Task: estimate the HSE06 hybrid DFT result for Na2MnNpSe4 [#10].
Answer: computed least direct gap 1.66 eV

Task: estimate the r2SCAN meta-GGA result for K2SrV4O12 [P4/nbm] (at 300 K).
Answer: isochoric heat capacity 1.87 MJ/(m³ K)

Task: estimate the r²SCAN+rVV10 result for a bilayer with MoTeS on top of HfSeS.
Answer: binding energy 15.47 meV/Å², spacing 3.334 Å and interface dipole 0.028 eV

Q: What does r2SCAN meta-GGA give for Au7Bi2 [#166]?
A: The width of hyperbolic range is 0.00 eV and the mean interband ε2 from 800 to 2500 nm is 49.

Task: estimate the r²SCAN+rVV10 shifted to the HSE06 gap result for TlYSeS [#186].
Answer: computed onset above band gap 1.33 eV, onset of direct absorption at 10 per μm 3.59 eV, direct absorption at 589 nm 0.00 per μm and efficiency of an ideal solar cell 0.5 μm thick by direct absorption 1.5 %

Q: What does r2SCAN meta-GGA give for Sc4IrCl4 [#15]?
A: The mean Bader basin volume (Sc) is 11.7 Å³, the mean Bader basin volume (Ir) is 35.6 Å³ and the mean Bader basin volume (Cl) is 27.7 Å³.

Task: estimate the r2SCAN meta-GGA result for Eu2Pt3Si5 [#72].
Answer: density 9.73 g/cm³

Q: What does DFT (PBEsol) give for TiAl5 [P6322]?
A: The computed band gap is 0.00 eV.